Simulation summary

r²SCAN gives tetragonal Cu₃Ga₄La₂Ru (P-4m2, tetragonal) a density of states at the Fermi level of 0.51 per eV per atom.
WC predicts that Ba9SrCa2 (P4/mmm) has an electronic density of states near the Fermi level (within about 0.4 eV) of 1.096 states/eV per atom.